{"formula": "boron dihydride (BH2)", "sg": "No. 80", "xc": "r2SCAN+rVV10", "total spin moment per formula unit [μB]": 0.00}
{"formula": "Sc5NS4", "sg": "No. 71", "xc": "r2SCAN+rVV10", "total spin moment per formula unit [μB]": 0.00}
{"formula": "carbon oxysulfide (COS)", "sg": "No. 160", "xc": "r2SCAN meta-GGA", "total spin moment per formula unit [μB]": 0.00}
{"formula": "K2Se2O7", "sg": "No. 15", "xc": "r2SCAN meta-GGA", "total spin moment per formula unit [μB]": 0.00}
{"formula": "Ta4SiC2", "sg": "No. 63", "xc": "r2SCAN meta-GGA", "total spin moment per formula unit [μB]": 0.00}
{"formula": "K5Na3Pt4As8", "sg": "No. 25", "xc": "r2SCAN+rVV10", "total spin moment per formula unit [μB]": 0.00}
{"formula": "NaSr2GdTe4", "sg": "I4/mmm", "xc": "HSE06 hybrid DFT", "total spin moment per formula unit [μB]": 0.00}
{"formula": "KMo2O4", "sg": "No. 2", "xc": "r2SCAN meta-GGA", "total spin moment per formula unit [μB]": 0.00}
{"formula": "Co3Pd2Ni3", "sg": "P3m1", "xc": "DFT (PBEsol)", "remark": "another spin order may be lower", "total spin moment per formula unit [μB]": 7.92}
{"formula": "Y6Sc2Al", "sg": "P42/mnm", "xc": "r2SCAN meta-GGA", "total spin moment per formula unit [μB]": 0.00}
{"formula": "NaCrO2(SO4)", "sg": "No. 12", "xc": "r2SCAN+U", "remark": "the magnetic order is undecided", "total spin moment per formula unit [μB]": 1.00}
{"formula": "TlPbSbO3", "sg": "No. 2", "xc": "r2SCAN+rVV10", "total spin moment per formula unit [μB]": 0.00}
{"formula": "BaMg2Sb2O8", "sg": "No. 148", "xc": "r2SCAN meta-GGA", "total spin moment per formula unit [μB]": 0.00}
{"formula": "WCoIr", "sg": "No. 74", "xc": "AM05", "remark": "another spin order may be lower", "total spin moment per formula unit [μB]": 1.00}
{"formula": "CrRh4", "sg": "No. 87", "xc": "MGGAC", "total spin moment per formula unit [μB]": 1.73}
{"formula": "Cs2VF5", "sg": "No. 62", "xc": "r2SCAN+U", "total spin moment per formula unit [μB]": 0.00}
{"formula": "Pb3MnTe4", "sg": "No. 221", "xc": "r2SCAN+rVV10", "total spin moment per formula unit [μB]": 0.00}
{"formula": "Ge2Te3", "sg": "No. 162", "xc": "optB86b-vdW", "total spin moment per formula unit [μB]": 0.00}
{"formula": "Li4RhH4", "sg": "No. 87", "xc": "r2SCAN meta-GGA", "total spin moment per formula unit [μB]": 0.00}
{"formula": "HfSi2O6", "sg": "No. 15", "xc": "r2SCAN meta-GGA", "total spin moment per formula unit [μB]": 0.00}
{"formula": "TiNi3Si2", "sg": "P-6m2", "xc": "DFT (PBEsol)", "total spin moment per formula unit [μB]": 0.30}
{"formula": "Li3MnAl2NbO7", "sg": "No. 7", "xc": "r2SCAN meta-GGA", "total spin moment per formula unit [μB]": 0.00}
{"formula": "Co2Be", "sg": "No. 140", "xc": "DFT (PBEsol)", "total spin moment per formula unit [μB]": 2.48}
{"formula": "K4Na2TeO6", "sg": "No. 14", "xc": "r2SCAN meta-GGA", "total spin moment per formula unit [μB]": 0.00}
{"formula": "calcium ferrate(IV) (CaFeO3)", "sg": "No. 74", "xc": "r2SCAN+U", "total spin moment per formula unit [μB]": 4.0}
{"formula": "MnBi2Ta2O9", "sg": "No. 36", "xc": "PBE+U", "total spin moment per formula unit [μB]": 0.00}
{"formula": "UPdBi2", "sg": "No. 129", "xc": "HSE12s", "total spin moment per formula unit [μB]": 0.00}
{"formula": "BaLa3O3", "sg": "No. 160", "xc": "r2SCAN meta-GGA", "total spin moment per formula unit [μB]": 1.27}
{"formula": "vanadium diselenide (VSe2)", "sg": "No. 58", "xc": "r2SCAN+rVV10", "total spin moment per formula unit [μB]": 0.00}
{"formula": "sodium iron trifluoride (NaFeF3)", "sg": "No. 63", "xc": "r2SCAN-L", "remark": "other calculations of this phase find no net moment", "total spin moment per formula unit [μB]": 4.0}
{"formula": "Ca5Zn3Ge4O16", "sg": "No. 2", "xc": "r2SCAN meta-GGA", "total spin moment per formula unit [μB]": 0.00}
{"formula": "Ba2LaFeO6", "sg": "Fm-3m", "xc": "MS2", "remark": "other calculations of this phase find no net moment", "total spin moment per formula unit [μB]": 3.0}